Computed values

hafnon (HfSiO4), N–Y defect pair (N_O–Y_Hf) by HSE06 (remark: the host may rearrange around N_O–Y_Hf(+1)) -> E_b for N_O^{••} + Y_Hf′ -> (N_O-Y_Hf)^{•} (energy cost of separating the pair) 0.83 eV
zinc-blende GaAs (F-43m), C on As's site next to Se on As's site by HSE06 -> E_b for C_As′ + Se_As^{•} -> (C_As-Se_As)^{×} (energy cost of separating the pair) 0.32 eV
diamond cubic Si (#227), In–C defect pair (In_Si–C_i) by r2SCAN -> E_b for In_Si′ + C_i^{•} -> (In_Si-C_i)^{×} (energy cost of separating the pair) 1.13 eV, E_b for In_Si′ + C_i^{×} -> (In_Si-C_i)′ (energy cost of separating the pair) 0.82 eV
monoclinic ZrO2 (P21/c), Hf on Zr's site next to Hf on Zr's site by HSE06 -> E_b for Hf_Zr^{×} + Hf_Zr^{×} -> (Hf_Zr-Hf_Zr)^{×} (energy cost of separating the pair) 0.00 eV
4H-SiC, O–N defect pair (O_C–N_i) by r2SCAN (remark: O_C–N_i(+1) can rearrange into a lower defect; O_C–N_i can rearrange into a lower defect; N_i can rearrange into a lower defect) -> E_b for O_C^{••} + N_i′ -> (O_C-N_i)^{•} (energy cost of separating the pair) 2.90 eV
HfZrO4 (#7), Al–C defect pair (Al_Hf–C_O), alloy with ordered site occupancy by HSE06 (remark: the host may rearrange around C_O(+4)) -> E_b for E_F at midgap (energy cost of separating the pair) 2.82 eV
HfO2 (#29), La–Ta defect pair (La_Hf–Ta_Hf) by HSE06 -> E_b for La_Hf^{×} + Ta_Hf^{•} -> (La_Hf-Ta_Hf)^{•} (energy cost of separating the pair) 0.15 eV, E_b for La_Hf′ + Ta_Hf^{•} -> (La_Hf-Ta_Hf)^{×} (energy cost of separating the pair) 0.32 eV, E_b for La_Hf′ + Ta_Hf^{×} -> (La_Hf-Ta_Hf)′ (energy cost of separating the pair) 0.18 eV, E_b for La_Hf′ + Ta_Hf′′ -> (La_Hf-Ta_Hf)′′′ (energy cost of separating the pair) 0.22 eV
α-quartz SiO2 (#154), Al–Na defect pair (Al_Si–Na_i) by HSE06 -> E_b for E_F at the VBM (energy cost of separating the pair) 0.17 eV, E_b for E_F at midgap (energy cost of separating the pair) 1.22 eV, E_b for neutral pair from neutral constituents (energy cost of separating the pair) 7.30 eV
wurtzite AlN (P63mc), O on N's site next to interstitial N by HSE06 (remark: O_N–N_i(+3) is lower with its parts further apart; the host may rearrange around O_N–N_i(+3)) -> E_b for E_F at the VBM (energy cost of separating the pair) -1.68 eV
monoclinic Ga2O3, Ca–Sn defect pair (Ca_Ga–Sn_Ga) by HSE06 -> E_b for Fermi level at the host's own trapped hole's level (energy cost of separating the pair) -0.05 eV, E_b for E_F at midgap (energy cost of separating the pair) 0.46 eV, E_b for E_F at the CBM (energy cost of separating the pair) 0.46 eV, E_b for neutral pair from neutral constituents (energy cost of separating the pair) 3.88 eV
α-Al2O3 (#167), La–Cu defect pair (La_Al–Cu_i) by r2SCAN -> E_b for La_Al^{×} + Cu_i^{•••} -> (La_Al-Cu_i)^{•••} (energy cost of separating the pair) 0.42 eV, E_b for La_Al^{×} + Cu_i^{•} -> (La_Al-Cu_i)^{•} (energy cost of separating the pair) 0.34 eV
cubic In2O3, Hf–H defect pair (Hf_In–H_i) by HSE06 -> E_b for Hf_In^{•} + H_i^{•} -> (Hf_In-H_i)^{••} (energy cost of separating the pair) -0.33 eV
hexagonal La2O3, F–vacancy defect pair (F_O–V_La) by r2SCAN (remark: F_O–v_La can rearrange into a lower defect) -> E_b for F_O^{•} + V_La′′′ -> (F_O-V_La)′′ (energy cost of separating the pair) 0.68 eV
tetragonal GeO2, As–vacancy defect pair (As_Ge–V_Ge) by HSE06 (remark: the host may rearrange around As_Ge–v_Ge(0); As_Ge–v_Ge can rearrange into a lower defect; v_Ge(0) can rearrange into a lower defect; the host may rearrange around v_Ge(0); v_Ge can rearrange into a lower defect) -> E_b for neutral pair from neutral constituents (energy cost of separating the pair) 3.05 eV
zinc-blende SiGe, P–P defect pair (P_Ge–P_Si), alloy with ordered site occupancy by r2SCAN (remark: P_Ge–P_Si(+2) can rearrange into a lower defect; P_Ge–P_Si can rearrange into a lower defect; P_Si(+1) can rearrange into a lower defect) -> E_b for P_Ge^{•} + P_Si^{•} -> (P_Ge-P_Si)^{••} (energy cost of separating the pair) -0.76 eV
anatase TiO2 (I41/amd), vacancy of O next to a vacancy of Ti by r2SCAN (remark: the host may rearrange around v_O–v_Ti(+2); a lower state of v_O–v_Ti(+2) may be missing; the host may rearrange around v_Ti(0)) -> E_b for V_O^{••} + V_Ti^{×} -> (V_O-V_Ti)^{••} (energy cost of separating the pair) 0.32 eV
cubic Y2O3 (#206), Si–vacancy defect pair (Si_Y–V_Y) by r2SCAN -> E_b for Si_Y^{•} + V_Y′′′ -> (Si_Y-V_Y)′′ (energy cost of separating the pair) 1.43 eV
rhombohedral LaAlO3 (#167), Mg–vacancy defect pair (Mg_Al–V_Al) by PBE0 (remark: the host may rearrange around v_Al(-1); a level of Mg_Al–v_Al may be missing) -> E_b for Mg_Al′ + V_Al′ -> (Mg_Al-V_Al)′′ (energy cost of separating the pair) 0.34 eV
zinc-blende GaP, Si–Zn defect pair (Si_Ga–Zn_Ga) by HSE06 -> E_b for E_F at the VBM (energy cost of separating the pair) 0.37 eV, E_b for E_F at midgap (energy cost of separating the pair) 0.37 eV, E_b for E_F at the CBM (energy cost of separating the pair) 0.37 eV, E_b for neutral pair from neutral constituents (energy cost of separating the pair) 2.61 eV
BN (#216), Si–vacancy defect pair (Si_B–V_N) by HSE06 (remark: v_N can rearrange into a lower defect) -> E_b for Si_B^{•} + V_N^{•} -> (Si_B-V_N)^{••} (energy cost of separating the pair) 0.52 eV, E_b for Si_B^{•} + V_N^{×} -> (Si_B-V_N)^{•} (energy cost of separating the pair) 2.58 eV, E_b for Si_B^{•} + V_N′ -> (Si_B-V_N)^{×} (energy cost of separating the pair) 4.43 eV, E_b for Si_B^{×} + V_N′ -> (Si_B-V_N)′ (energy cost of separating the pair) 6.22 eV, E_b for Si_B′ + V_N′ -> (Si_B-V_N)′′ (energy cost of separating the pair) 7.35 eV
ZrSiO4 (I41/amd), La on Zr's site next to Y on Zr's site by HSE06 -> E_b for La_Zr^{×} + Y_Zr^{×} -> (La_Zr-Y_Zr)^{×} (energy cost of separating the pair) 0.21 eV, E_b for La_Zr^{×} + Y_Zr′ -> (La_Zr-Y_Zr)′ (energy cost of separating the pair) 0.03 eV, E_b for La_Zr′ + Y_Zr′ -> (La_Zr-Y_Zr)′′ (energy cost of separating the pair) -0.29 eV
sinoite (Si2N2O), Al–F defect pair (Al_Si–F_O) by HSE06 (remark: the host may rearrange around F_O(0)) -> E_b for neutral pair from neutral constituents (energy cost of separating the pair) 5.30 eV
cubic diamond (C), Be–vacancy defect pair (Be_C–V_C) by r2SCAN (remark: Be_C–v_C(-3) may not be converged) -> E_b for Be_C′′ + V_C′ -> (Be_C-V_C)′′′ (energy cost of separating the pair) 1.06 eV
zinc-blende GaSb (#216), Ga–Si defect pair (Ga_Sb–Si_Sb) by HSE06 (remark: Ga_Sb(-1) may not be converged) -> E_b for Ga_Sb′ + Si_Sb′ -> (Ga_Sb-Si_Sb)′′ (energy cost of separating the pair) -0.26 eV
wurtzite ZnO, Cu–S defect pair (Cu_Zn–S_O) by r2SCAN (remark: Cu_Zn–S_O can rearrange into a lower defect) -> E_b for Cu_Zn^{•} + S_O^{×} -> (Cu_Zn-S_O)^{•} (energy cost of separating the pair) 0.44 eV, E_b for Cu_Zn^{×} + S_O^{×} -> (Cu_Zn-S_O)^{×} (energy cost of separating the pair) 0.34 eV
wurtzite GaN, Si–N defect pair (Si_Ga–N_i) by HSE06 -> E_b for E_F at the VBM (energy cost of separating the pair) -0.83 eV, E_b for E_F at midgap (energy cost of separating the pair) 0.10 eV, E_b for E_F at the CBM (energy cost of separating the pair) 1.29 eV, E_b for neutral pair from neutral constituents (energy cost of separating the pair) 1.89 eV
ZnTe (F-43m), Cl on Te's site next to P on Te's site by r2SCAN -> E_b for Cl_Te^{•} + P_Te′ -> (Cl_Te-P_Te)^{×} (energy cost of separating the pair) 0.42 eV
wurtzite BeO (P63mc), B on Be's site next to a vacancy of O by r2SCAN (remark: B_Be–v_O(-3) can rearrange into a lower defect; B_Be–v_O can rearrange into a lower defect) -> E_b for B_Be′′′ + V_O^{×} -> (B_Be-V_O)′′′ (energy cost of separating the pair) 2.34 eV
2H-WS2, Mo–vacancy defect pair (Mo_W–V_W) by HSE06 -> E_b for Mo_W^{×} + V_W^{×} -> (Mo_W-V_W)^{×} (energy cost of separating the pair) -0.10 eV, E_b for Mo_W^{×} + V_W′ -> (Mo_W-V_W)′ (energy cost of separating the pair) -0.02 eV, E_b for Mo_W^{×} + V_W′′ -> (Mo_W-V_W)′′ (energy cost of separating the pair) 0.00 eV
rock-salt MgO, Ga–Sc defect pair (Ga_Mg–Sc_Mg) by r2SCAN -> E_b for Ga_Mg^{•} + Sc_Mg^{•} -> (Ga_Mg-Sc_Mg)^{••} (energy cost of separating the pair) -0.48 eV, E_b for Ga_Mg′ + Sc_Mg^{•} -> (Ga_Mg-Sc_Mg)^{×} (energy cost of separating the pair) 0.68 eV, E_b for Ga_Mg′ + Sc_Mg^{×} -> (Ga_Mg-Sc_Mg)′ (energy cost of separating the pair) 0.56 eV
rutile SnO2, N–H defect pair (N_O–H_i) by HSE06 (remark: N_O–H_i(+5) may not be converged; the host may rearrange around N_O–H_i(+5); N_O(+5) can rearrange into a lower defect; N_O(+5) may not be converged; the host may rearrange around N_O(+5)) -> E_b for E_F at the VBM (energy cost of separating the pair) -1.37 eV
CuAu-I ordered InGaAs2 (P-4m2), Be on Ga's site next to Si on Ga's site, an ordered alloy by r2SCAN (remark: Be_Ga–Si_Ga(0) can rearrange into a lower defect) -> E_b for Be_Ga′ + Si_Ga^{•} -> (Be_Ga-Si_Ga)^{×} (energy cost of separating the pair) 0.25 eV